AlBN2 (No. 160)
functional: DFT (PBE)
unit cell volume (hexagonal axes, 12 atoms): 99.99 Å³
volume per atom: 8.332 Å³